{"formula": "B8 aluminum arsenide", "case": "[0001] axis strained by +2%, remaining dimensions unchanged", "xc": "HSEsol+SOC", "calculated band-gap energy [eV]": 0.00, "measured": "unstrained AlAs (zincblende, F-43m): band gap 2.15 eV (300 K, indirect, excitonic gap, photoluminescence)"}
{"formula": "SnGeTe2", "sg": "R-3m, No. 166", "xc": "GW (G0W0 from HSE06)", "calculated band-gap energy [eV]": 0.42}
{"formula": "La2CuSnO6", "sg": "P21/m", "xc": "DFT (r2SCAN)", "calculated band-gap energy [eV]": 0.94}
{"formula": "Al2CTe", "sg": "I-42d, No. 122", "xc": "hybrid DFT (HSE06)", "calculated band-gap energy [eV]": 1.37}
{"formula": "GaTi4Se4S4", "sg": "F-43m, No. 216", "xc": "hybrid DFT (HSE06)", "calculated band-gap energy [eV]": 0.93}
{"formula": "CsTlPdBr4", "sg": "Pmmm", "xc": "hybrid DFT (HSE06)", "calculated band-gap energy [eV]": 2.30}
{"formula": "NaYZn2F8", "sg": "I422, No. 97", "xc": "hybrid DFT (HSE06)", "calculated band-gap energy [eV]": 7.11}
{"formula": "VMoCr2C2", "sg": "Pm, No. 6", "xc": "DFT (r2SCAN)", "calculated band-gap energy [eV]": 0.00}
{"formula": "SrHgCl6", "sg": "P-1, No. 2", "xc": "hybrid DFT (HSE06)", "calculated band-gap energy [eV]": 3.16}
{"formula": "B1 barium telluride", "case": "lattice parameters and atomic positions from r2SCAN+rVV10", "xc": "QSGW", "calculated band-gap energy [eV]": 3.49}
{"formula": "CsInVCl6", "sg": "P312", "case": "spins parallel", "xc": "hybrid DFT (HSE06)", "calculated band-gap energy [eV]": 2.37}
{"formula": "Rb2ZrF6 (rubidium hexafluorozirconate)", "sg": "Fm-3m, No. 225", "xc": "RS-DDH", "calculated band-gap energy [eV]": 12.24}
{"formula": "NiCuTe", "sg": "F-43m, No. 216", "case": "at a pressure of 10 GPa", "xc": "hybrid DFT (HSE06)", "calculated band-gap energy [eV]": 0.00}
{"formula": "(10-10)-oriented CaPt2In surface", "sg": "P6_3/mmc, No. 194", "case": "d_slab = 3.9 Å", "xc": "DFT (r2SCAN)", "calculated band-gap energy [eV]": 0.00}
{"formula": "Al3BN2As2", "sg": "P3m1, No. 156", "xc": "HISS", "calculated band-gap energy [eV]": 0.00}
{"formula": "FrRb4I5", "sg": "R-3m", "xc": "r2SCAN+rVV10", "calculated band-gap energy [eV]": 4.26}